DFT results

| crystal | space group | method | result |
|---|---|---|---|
| rocksalt tin monosulfide | Fm-3m, No. 225 | PET-OMAD-S (machine-learned potential) | unit cell volume 189.0 Å³; number of formula units Z 4; volume per atom 23.63 Å³ |
| LiCo5 | Cmmm, No. 65 | r2SCAN | unit cell volume (12 atoms) 130.3 Å³ |
| YPt5Sb | R-3, No. 148 | r2SCAN | unit cell volume (hexagonal axes, Z = 6) 766.5 Å³ |
| Ti4MoGeSi2 | Cmcm, No. 63 | r2SCAN | unit cell volume (Z = 4) 478.6 Å³ |
| GaPF6 | R-3, No. 148 | r2SCAN | unit cell volume (hexagonal axes) 317.0 Å³; number of formula units Z 3 |
| CaFe4Sb12 | Im-3 | r2SCAN | unit cell volume 778.6 Å³; number of formula units Z 2; volume per atom 22.90 Å³ |
| Sn2AsBr | Pmn21 | rev-vdW-DF2 | unit cell volume 234.6 Å³; number of atoms in the cell 8 |
| CaCrNiP2 | I-4m2, No. 119 | r2SCAN | unit cell volume (Z = 2) 163.4 Å³ |